Na2Sn2Se3 (space group C2/c, no. 15) / r²SCAN+rVV10 / cell volume V: 771.1 Å³ / number of formula units Z: 4 / volume per atom: 27.54 Å³
Ga3Al2N3Bi2 (space group R3m, no. 160) / DFT (PBEsol) / cell volume V (hexagonal axes, 30 atoms): 516.8 Å³
ThOTe (space group P4/nmm, no. 129) / HSEsol / cell volume V (Z = 2): 125.9 Å³
CeFe2B6 (space group Immm, no. 71) / r2SCAN meta-GGA / cell volume V: 163.3 Å³ / number of formula units Z: 2
KMn2Cl6 (space group P-31m, no. 162) / DFT (PBE) / cell volume V (Z = 1): 251.8 Å³
HfTa3NbC5 (space group I4mm, no. 107) / SevenNet-l3i5 (machine-learned potential) / cell volume V: 231.0 Å³ / number of atoms in the cell: 20 / volume per atom: 11.55 Å³
Hg3ZnTe4 (space group I-42m, no. 121) / DFT (PBEsol) / cell volume V: 522.8 Å³ / number of formula units Z: 2
NiRu3Si8 (space group Pm-3m) / DFT (PBEsol) / cell volume V: 172.1 Å³ / number of atoms in the cell: 12
CuMg2AlSe4 (space group I-4, no. 82) / r²SCAN+rVV10 / cell volume V: 377.1 Å³ / number of formula units Z: 2
GdCuBr (space group P-3m1, no. 164) / r²SCAN+rVV10 / cell volume V (Z = 2): 149.4 Å³
In3AlN2Sb2 (space group Cm, no. 8) / PET-MAD-S 1.6 (machine-learned potential) / cell volume V (16 atoms): 353.5 Å³ / volume per atom: 22.09 Å³
La3Nb2Ge2 (space group Pmma, no. 51) / r2SCAN meta-GGA / cell volume V (Z = 2): 366.5 Å³
Ga2AlAsSb2 (space group I-4m2, no. 119) / r2SCAN meta-GGA / cell volume V (12 atoms): 262.3 Å³
La2AsTe (space group P4/mmm) / PET-OMAD-S (machine-learned potential) / cell volume V: 123.4 Å³ / number of formula units Z: 1
Bi2O3 (space group Pnma, no. 62) / r²SCAN+rVV10 / cell volume V (20 atoms): 347.6 Å³
HoErO2Se (space group P2_1/m, no. 11) / r2SCAN meta-GGA / cell volume V (10 atoms): 180.2 Å³
La3Y2Si2O12 (space group C2/m) / HSE06 hybrid DFT / cell volume V: 508.0 Å³ / number of atoms in the cell: 38
SrBe2N2 (space group I4/mcm) / r2SCAN meta-GGA / cell volume V: 237.0 Å³ / number of atoms in the cell: 20 / volume per atom: 11.85 Å³
MgHfO3 (space group P4mm) / r²SCAN+D3(BJ) / cell volume V (Z = 1): 67.03 Å³
Al (space group P4_132, no. 213) / r2SCAN meta-GGA / cell volume V: 329.0 Å³ / number of atoms in the cell: 20
TiTa3Nb2Ru6 (space group P4mm, no. 99) / HISS / cell volume V: 184.4 Å³ / number of atoms in the cell: 12
LiCaAlF6 (LiCAF) / r2SCAN meta-GGA / cell volume V (18 atoms): 207.9 Å³
TiNbCo4 (space group F-43m, no. 216) / DFT (PBEsol) / cell volume V: 286.3 Å³ / number of formula units Z: 4 / volume per atom: 11.93 Å³
Hg2SSe (space group R-3m, no. 166) / PET-MAD-S 1.6 (machine-learned potential) / cell volume V (hexagonal axes): 270.4 Å³ / number of formula units Z: 3 / volume per atom: 22.53 Å³